DFT results

* PRbSe$_{4}$Sn [P2$_{1}$/m], recoil-free γ-ray resonance absorption by tin-119: r2SCAN+rVV10 isomer shift against CaSnO3 or SnO2 (Sn) 3.90 mm/s, quadrupole splitting (Sn) -0.70 mm/s, field gradient Vzz (Sn) 8.41 ×10²¹ V/m², field gradient's asymmetry (Sn) 0.17